r2SCAN run on NbMnNiPt (Pmmm, No. 47) finished: ħω_p (intraband, unscreened) = 3.89 eV, lowest unscreened intraband plasma energy over electric-field directions = 3.41 eV, position of the lowest plasmon resonance = 14.53 eV, solar-weighted absorptance of an optically thick sample = 40 %, VLT (10 nm film) = 12 %, energy width ΔE of the hyperbolic window = 0.00 eV
r2SCAN run on La3Ag4Zn2 (C2/m, No. 12) finished: ħω_p (intraband, unscreened) = 3.89 eV, lowest unscreened intraband plasma energy over electric-field directions = 3.19 eV, position of the lowest plasmon resonance = 10.97 eV, plasmonic figure of merit −ε′/ε″ at 633 nm = 1.2, solar-weighted absorptance of an optically thick sample = 31 %, VLT (10 nm film) = 41 %
r2SCAN run on YScPt2 (Amm2, No. 38) finished: ħω_p (intraband, unscreened) = 4.56 eV, lowest unscreened intraband plasma energy over electric-field directions = 3.49 eV, position of the lowest plasmon resonance = 11.81 eV, solar-weighted absorptance of an optically thick sample = 45 %, VLT (10 nm film) = 25 %, energy width ΔE of the hyperbolic window = 0.00 eV
r2SCAN run on TaZn5 (Cmmm, No. 65) finished: ħω_p (intraband, unscreened) = 4.93 eV, lowest unscreened intraband plasma energy over electric-field directions = 4.34 eV, position of the lowest plasmon resonance = 14.83 eV, solar-weighted absorptance of an optically thick sample = 46 %, VLT (10 nm film) = 23 %, energy width ΔE of the hyperbolic window = 0.00 eV
r2SCAN run on Ag5Sb4 (I4/mmm, No. 139) finished: ħω_p (intraband, unscreened) = 5.50 eV, lowest unscreened intraband plasma energy over electric-field directions = 5.16 eV, position of the lowest plasmon resonance = 13.59 eV, plasmonic figure of merit −ε′/ε″ at 633 nm = 0.47, solar-weighted absorptance of an optically thick sample = 31 %, VLT (10 nm film) = 20 %
r2SCAN run on AgAuSn (R-3m, No. 166) finished: ħω_p (intraband, unscreened) = 5.65 eV, lowest unscreened intraband plasma energy over electric-field directions = 4.61 eV, position of the lowest plasmon resonance = 11.15 eV, plasmonic figure of merit −ε′/ε″ at 633 nm = 0.58, solar-weighted absorptance of an optically thick sample = 34 %, VLT (10 nm film) = 31 %
r2SCAN run on Sr2PdPt3Sn4 (P-4m2) finished: ħω_p (intraband, unscreened) = 4.57 eV, lowest unscreened intraband plasma energy over electric-field directions = 3.07 eV, position of the lowest plasmon resonance = 12.10 eV, plasmonic figure of merit −ε′/ε″ at 633 nm = 0.85, solar-weighted absorptance of an optically thick sample = 35 %, VLT (10 nm film) = 39 %
r2SCAN run on BaRh3Si6 (Cmcm, No. 63) finished: ħω_p (intraband, unscreened) = 2.61 eV, lowest unscreened intraband plasma energy over electric-field directions = 1.35 eV, position of the lowest plasmon resonance = 19.54 eV, solar-weighted absorptance of an optically thick sample = 52 %, VLT (10 nm film) = 25 %, energy width ΔE of the hyperbolic window = 0.05 eV
r2SCAN run on Pd3Ag (Cmmm) finished: ħω_p (intraband, unscreened) = 6.23 eV, lowest unscreened intraband plasma energy over electric-field directions = 5.87 eV, position of the lowest plasmon resonance = 7.35 eV, plasmonic figure of merit −ε′/ε″ at 633 nm = 0.68, solar-weighted absorptance of an optically thick sample = 29 %, VLT (10 nm film) = 27 %
r2SCAN run on RhPd2Bi4 (C2/m) finished: ħω_p (intraband, unscreened) = 4.89 eV, lowest unscreened intraband plasma energy over electric-field directions = 4.01 eV, position of the lowest plasmon resonance = 15.55 eV, plasmonic figure of merit −ε′/ε″ at 633 nm = 0.59, solar-weighted absorptance of an optically thick sample = 32 %, VLT (10 nm film) = 23 %
r2SCAN run on W5RhIr6 (Immm, No. 71) finished: ħω_p (intraband, unscreened) = 4.27 eV, lowest unscreened intraband plasma energy over electric-field directions = 3.69 eV, solar-weighted absorptance of an optically thick sample = 34 %, VLT (10 nm film) = 12 %, energy width ΔE of the hyperbolic window = 0.00 eV, avg. Im ε_inter for λ from 800 to 2500 nm = 69
r2SCAN run on ordered Na0.5Li1.5Ge (Pnma, No. 62) finished: ħω_p (intraband, unscreened) = 3.61 eV, lowest unscreened intraband plasma energy over electric-field directions = 1.33 eV, position of the lowest plasmon resonance = 13.14 eV, solar-weighted absorptance of an optically thick sample = 52 %, energy width ΔE of the hyperbolic window = 0.46 eV
r2SCAN run on LaMg5Rh2 (Immm) finished: ħω_p (intraband, unscreened) = 4.48 eV, lowest unscreened intraband plasma energy over electric-field directions = 4.28 eV, position of the lowest plasmon resonance = 12.32 eV, plasmonic figure of merit −ε′/ε″ at 633 nm = 0.84, solar-weighted absorptance of an optically thick sample = 31 %, VLT (10 nm film) = 34 %
r2SCAN run on LaLuNi2Si4 (Amm2, No. 38) finished: ħω_p (intraband, unscreened) = 4.47 eV, lowest unscreened intraband plasma energy over electric-field directions = 3.50 eV, position of the lowest plasmon resonance = 16.00 eV, solar-weighted absorptance of an optically thick sample = 46 %, VLT (10 nm film) = 28 %, energy width ΔE of the hyperbolic window = 0.00 eV
r2SCAN run on LaPdAg (Pnma) finished: ħω_p (intraband, unscreened) = 3.40 eV, lowest unscreened intraband plasma energy over electric-field directions = 2.97 eV, position of the lowest plasmon resonance = 10.63 eV, plasmonic figure of merit −ε′/ε″ at 633 nm = 0.02, solar-weighted absorptance of an optically thick sample = 45 %, VLT (10 nm film) = 34 %
r2SCAN run on BaAuAl6 (P4/mmm, No. 123) finished: ħω_p (intraband, unscreened) = 4.27 eV, lowest unscreened intraband plasma energy over electric-field directions = 3.41 eV, position of the lowest plasmon resonance = 12.61 eV, solar-weighted absorptance of an optically thick sample = 42 %, VLT (10 nm film) = 19 %, energy width ΔE of the hyperbolic window = 0.00 eV
r2SCAN run on CaZnGa (P-6m2, No. 187) finished: ħω_p (intraband, unscreened) = 5.61 eV, lowest unscreened intraband plasma energy over electric-field directions = 4.28 eV, position of the lowest plasmon resonance = 5.11 eV, plasmonic figure of merit −ε′/ε″ at 633 nm = 0.43, solar-weighted absorptance of an optically thick sample = 35 %
r2SCAN run on LaRhPtIn2 (P4/nmm, No. 129) finished: ħω_p (intraband, unscreened) = 3.92 eV, lowest unscreened intraband plasma energy over electric-field directions = 3.20 eV, position of the lowest plasmon resonance = 11.81 eV, plasmonic figure of merit −ε′/ε″ at 633 nm = 0.18, solar-weighted absorptance of an optically thick sample = 41 %, VLT (10 nm film) = 29 %
r2SCAN run on Sr2Mg2Pt (C2/c, No. 15) finished: ħω_p (intraband, unscreened) = 2.93 eV, lowest unscreened intraband plasma energy over electric-field directions = 2.42 eV, position of the lowest plasmon resonance = 8.52 eV, plasmonic figure of merit −ε′/ε″ at 633 nm = 0.74, solar-weighted absorptance of an optically thick sample = 37 %, VLT (10 nm film) = 42 %
r2SCAN+rVV10 run on La4Sb2PTe (P2/m, No. 10) finished: ħω_p (intraband, unscreened) = 3.09 eV, lowest unscreened intraband plasma energy over electric-field directions = 3.01 eV, position of the lowest plasmon resonance = 0.89 eV, width of the transparent region above the plasmon frequency = 0.19 eV, solar-weighted absorptance of an optically thick sample = 65 %, VLT (10 nm film) = 44 %
r2SCAN run on CaIr2B2 (Fddd, No. 70) finished: ħω_p (intraband, unscreened) = 2.50 eV, lowest unscreened intraband plasma energy over electric-field directions = 2.04 eV, position of the lowest plasmon resonance = 15.16 eV, solar-weighted absorptance of an optically thick sample = 54 %, VLT (10 nm film) = 32 %, energy width ΔE of the hyperbolic window = 0.00 eV
r2SCAN run on SrNi2Ge2 (I4/mmm) finished: ħω_p (intraband, unscreened) = 5.18 eV, lowest unscreened intraband plasma energy over electric-field directions = 4.66 eV, position of the lowest plasmon resonance = 14.49 eV, solar-weighted absorptance of an optically thick sample = 45 %, VLT (10 nm film) = 36 %, energy width ΔE of the hyperbolic window = 0.00 eV
r2SCAN run on Hf2Nb2Pd (I4/mmm) finished: ħω_p (intraband, unscreened) = 4.80 eV, lowest unscreened intraband plasma energy over electric-field directions = 3.65 eV, position of the lowest plasmon resonance = 12.36 eV, plasmonic figure of merit −ε′/ε″ at 633 nm = 0.14, solar-weighted absorptance of an optically thick sample = 36 %, VLT (10 nm film) = 19 %
r2SCAN run on LaScPt2Ga2 (P-3m1) finished: ħω_p (intraband, unscreened) = 4.21 eV, lowest unscreened intraband plasma energy over electric-field directions = 3.96 eV, position of the lowest plasmon resonance = 13.48 eV, plasmonic figure of merit −ε′/ε″ at 633 nm = 0.25, solar-weighted absorptance of an optically thick sample = 45 %, VLT (10 nm film) = 41 %